formula  space group  case  functional  remark  result
BrClGa2Te2  Cm, #8  -  r2SCAN+rVV10  -  electrons per atom (filled shells, Ga 4s) 1.1; band centre from the valence band top (filled shells, Ga 4s) -6.60 eV; electrons per atom (filled shells, Ga 4p) 1.7; electrons per atom (filled shells, Te 5s) 1.7; band centre from the valence band top (filled shells, Te 5s) -10.25 eV; electrons per atom (filled shells, Te 5p) 4.1
RbGaH2AsO4F3  C2/c  electrons  HSE06 + spin-orbit coupling  -  Seebeck coefficient at 900 K (doping 1e+18 per cm³) -555 μV/K; Seebeck coefficient at 900 K (doping 1e+19 per cm³) -358 μV/K; Seebeck coefficient at 900 K (doping 1e+20 per cm³) -173 μV/K
Fe3NiPd12  P4/mmm  -  DFT (r2SCAN)  -  volume 14.3 Å³ per atom
Ag2Al3  R-3m  (10-11) surface, 7.6 Å film  EAM (force field)  -  surface energy 1.09 J/m²
BaGe2RhSn  Fmm2, #42  -  PBEsol+DMFT  -  largest lasting moment of a d shell in the paramagnet 0.045 μB; largest instantaneous moment of a d shell 1.135 μB; mass enhancement of the quasiparticles 1.034
Ti  P6/mmm  +0.75% uniaxial strain along [0001]  TASK  -  density of states within about 0.2 eV of the Fermi level 0.704 states/eV per atom; mean Fermi velocity 2.444 10⁵ m/s
ordered GeS0.2Te0.8  Imm2, #44  -  DFT (PBEsol)  doubtful: the gap is so narrow that the bands may be inverted  hole mass (harmonic mean over directions) 0.096 m_e
C5H6N6S4  P-1, #2  -  r2SCAN+rVV10  -  mean electron mass 4.80 electron masses
MgNb2O6 (magnesium niobate)  P4_2/mnm, #136  -  DFT (r2SCAN)  -  distance to the next valence band 0.26 eV
ScRu2Al  Imm2  -  DFT (r2SCAN)  -  reflectance (450 nm) 54 %; reflectance (550 nm) 55 %; reflectance (633 nm) 53 %; reflectance (650 nm) 53 %
PbTi3  Cmcm, #63  -  hybrid DFT (HSE06)  -  volume 18.2 Å³ per atom
CuFSSr  P4/nmm, #129  vanadium-on-Cu substitution  r2SCAN with HSE06 band edges  further charges may be stable  transition level above valence band (+2/+1) 0.62 eV; transition level below conduction band (+2/+1) 2.25 eV; transition level above valence band (+1/0) 1.80 eV; transition level below conduction band (+1/0) 1.07 eV; transition level above valence band (0/-1) 2.28 eV; transition level below conduction band (0/-1) 0.59 eV
Rb2MgNp3O12  C2/m  -  r2SCAN+U  -  energy above hull 60 meV/atom; density 5.85 g/cm³
4H-SiC channel with an a-AlDyO3 dielectric  -  -  r2SCAN with hybrid band edges  a learned potential made the glass; 4f levels left out  hole barrier 2.499 eV
I-42d AgInTe2(001) on Pn-3m Ag2O(100)  -  -  r2SCAN+rVV10 with HSE06 band edges  -  valence offset (film less substrate) 0.07 eV; conduction offset (film less substrate) -0.16 eV
Cu2InO4  I4_1/a, #88  -  DFT (r2SCAN)  -  energy above hull 2 meV/atom; cohesive energy 4.18 eV/atom; density 7.04 g/cm³